DFT results

| formula | symmetry | case | functional | remark | result |
|---|---|---|---|---|---|
| alpha-GaN | - | aluminum on the gallium site next to phosphorus on the nitrogen site | HSE | - | association energy (p-type limit, EF = Ev, > 0 is attractive) -0.20 eV; association energy (EF = Ev + Eg/2, > 0 is attractive) -0.23 eV; association energy (n-type limit, EF = Ec, > 0 is attractive) -0.23 eV; association energy (neutral pair from neutral constituents, > 0 is attractive) -0.23 eV |
| hexagonal La2O3 | P-3m1 | germanium on the lanthanum site next to a hydrogen interstitial | HSE | some electrons of Ge_La–H_i(-3) may be the host's own; the host may rearrange around Ge_La–H_i(-3) | association energy (n-type limit, EF = Ec, > 0 is attractive) -1.34 eV |